Calculated properties

rhombohedral ordered In0.5Ga0.5P [R3m], R3m chemical order, 12% hetero-pairs by GFN1-xTB (tight binding) (remark: doubtful: it includes the strain energy of another functional's geometry) → configurational energy relative to the ordered R3m structure containing 25% unlike pairs 24.35 meV per atom